Calculated properties

We ran r2SCAN+rVV10 with HSE06 band edges on the ZnTe(110) [F-43m]/BaCl2(100) [Pnma] heterojunction and found that its VBM of the film relative to the substrate is 3.48 eV and its CBM of the film relative to the substrate is -0.74 eV.

We ran r2SCAN+rVV10 with HSE06 band edges on the CdSnP2(101) [I-42d]/WSe2(0001) [P63/mmc] heterojunction and found that its VBM of the film relative to the substrate is 0.304 eV and its CBM of the film relative to the substrate is 0.0876 eV.

When the SrMg2N2(10-11) [P-3m1]/YN(100) [Fm-3m] heterojunction is calculated with r2SCAN+rVV10 with HSE06 band edges, the VBM of the film relative to the substrate is 0.121 eV and the CBM of the film relative to the substrate is 2.00 eV.

When the MgSiAs2(001) [I-42d]/Cu2ZnSiTe4(001) [I-42m] heterojunction is calculated with r2SCAN+rVV10 with HSE06 band edges, the VBM of the film relative to the substrate is 0.13 eV and the CBM of the film relative to the substrate is 1.01 eV.

When P-3m1 ThCu2P2(0001) on Fm-3m YN(100) is calculated with r2SCAN+rVV10 with HSE06 band edges, the VBM of the film relative to the substrate is 0.44 eV and the CBM of the film relative to the substrate is -0.28 eV.

We ran r2SCAN+rVV10 with HSE06 band edges on the PbS(100) [Fm-3m]/BP(110) [F-43m] heterojunction and found that its VBM of the film relative to the substrate is 0.682 eV.

We ran r2SCAN+rVV10 with HSE06 band edges on the Sc2S3(001) [Fddd]/BN(0001) [P63/mmc] heterojunction and found that its VBM of the film relative to the substrate is 1.06 eV and its CBM of the film relative to the substrate is -2.52 eV.

We ran r2SCAN+rVV10 with HSE06 band edges on the BeO(10-10) [P63mc]/PaOBr3(001) [C2/m] heterojunction and found that its VBM of the film relative to the substrate is -0.41 eV and its CBM of the film relative to the substrate is 6.38 eV.

We ran r2SCAN+rVV10 with HSE06 band edges on Cmc21 Si2N2O(110) on R-3c RhF3(01-12) and found that its VBM of the film relative to the substrate is 0.36 eV and its CBM of the film relative to the substrate is 3.80 eV.

We ran r2SCAN+rVV10 with HSE06 band edges on the BeS(111)B [F-43m]/La2O3(0001) [P-3m1] heterojunction, coincidence cell 2 and found that its VBM of the film relative to the substrate is 0.674 eV and its CBM of the film relative to the substrate is -0.522 eV.

We ran r2SCAN+rVV10 with HSE06 band edges on the In2Ge2O7(010) [C2/m]/ZnTiO3(0001) [R-3] heterojunction and found that its VBM of the film relative to the substrate is -0.17 eV and its CBM of the film relative to the substrate is -1.05 eV.

We ran r2SCAN+rVV10 with HSE06 band edges on Pnna GeAsSe(001) on Pnma Sr3GeO(010) and found that its VBM of the film relative to the substrate is -1.21 eV and its CBM of the film relative to the substrate is 0.413 eV.